First-principles data

## MgZrSc5Sn (Amm2)
r2SCAN results
unit-cell volume (Z = 2): 371.0 Å³

## strontium iron niobate (C2/m)
SOGGA results
remark: not the ground state
cell volume V: 245.6 Å³
number of formula units Z: 2

## PbSi7C8 (P3m1)
SevenNet-0 (machine-learned potential) results
cell volume (16 atoms): 181.7 Å³

## SnW (P6/mmm)
TPSS results
cell volume V (Z = 3): 126.8 Å³

## PtOsTb7 (Cc)
r2SCAN results
volume of the conventional unit cell (36 atoms): 1013 Å³

## InPS2 (P-6m2)
PBE results
unit cell volume: 85.64 Å³
number of atoms in the cell: 4

## HgUO2(TeO3)2 (C2/m)
r²SCAN+rVV10 results
volume of the conventional unit cell (24 atoms): 377.0 Å³
volume per atom: 15.71 Å³

## ZnMo2 (P-3m1)
LDA results
cell volume (Z = 1): 43.59 Å³

## wurtz-stannite GaCd2AgSe4
HSE06 results
unit-cell volume: 433.5 Å³
number of formula units Z: 2
volume per atom: 27.09 Å³

## Mn7Ag8PoF48 (P1)
r²SCAN+U results
volume of the unit cell: 841.6 Å³
number of atoms in the cell: 64

## Ru2CuIr2Co2 (Pm)
SevenNet-l3i5 (machine-learned potential) results
unit-cell volume: 183.8 Å³
number of atoms in the cell: 14

## Ga2Mn2Y (I4/mmm)
PBEsol results
remark: not the ground state
volume of the conventional unit cell (Z = 2): 166.1 Å³
volume per atom: 16.61 Å³

## NbHfN2 (C2/m)
r2SCAN results
volume of the unit cell (Z = 2): 89.15 Å³
volume per atom: 11.14 Å³

## MoK4O4 (P-421c)
r2SCAN results
unit cell volume: 325.1 Å³
number of atoms in the cell: 18

## In2Rb3Sb3 (Cmcm)
r²SCAN+rVV10 results
cell volume (Z = 4): 1171 Å³

## Ag2S3 (R-3m)
r²SCAN+D3(BJ) results
unit-cell volume (hexagonal axes, 15 atoms): 262.9 Å³

## Zn2Ca3O5 (Pmn21)
r2SCAN results
unit-cell volume (Z = 4): 521.2 Å³
volume per atom: 13.03 Å³

## BaLa2Co (R3m)
HISS results
conventional cell volume (hexagonal axes, Z = 3): 457.1 Å³

## Zn2RuTi3Zr3 (P-62m)
r2SCAN results
cell volume: 164.6 Å³
number of atoms in the cell: 9
volume per atom: 18.29 Å³

## HgMgSe2 (R3m)
SevenNet-l3i5 (machine-learned potential) results
unit cell volume (hexagonal axes): 348.2 Å³
number of formula units Z: 3

## NpCeLa2N4 (P2/m)
r2SCAN results
cell volume V: 135.4 Å³
number of formula units Z: 1

## Mn2Nb2TaSc (Imm2)
PBEsol results
volume of the conventional unit cell (Z = 2): 190.4 Å³

## IrBaSi (P213)
PBE results
unit cell volume: 296.4 Å³
number of atoms in the cell: 12

## Pd6Cu2B (Fm-3m)
r2SCAN results
unit cell volume: 498.7 Å³
number of formula units Z: 4

## BaAu2Se2 (C2/c)
r²SCAN+rVV10 results
volume of the conventional unit cell (Z = 4): 577.2 Å³

## Ti2Ge2TeO (P4mm)
MACE-MPA-0 (machine-learned potential) results
unit cell volume: 99.55 Å³
number of atoms in the cell: 6
volume per atom: 16.59 Å³

## Ti2SiGe (P2/m)
r2SCAN results
unit-cell volume: 60.86 Å³
number of atoms in the cell: 4
volume per atom: 15.22 Å³

## sodium hafnate (C2/c)
r2SCAN results
volume of the unit cell: 587.0 Å³
number of atoms in the cell: 48

## Mg6InSn (P-6m2)
r²SCAN+D3(BJ) results
unit cell volume: 172.2 Å³
number of atoms in the cell: 8

## Ta2CP (P63/mmc)
PET-OMAD-S (machine-learned potential) results
volume of the conventional unit cell: 106.0 Å³
number of atoms in the cell: 8

## Sr2MnO4F2·H2O (P-421m)
r²SCAN+U results
unit cell volume (Z = 2): 306.2 Å³

## NpInCsBr6 (P312)
r²SCAN+rVV10 results
volume of the conventional unit cell (9 atoms): 382.3 Å³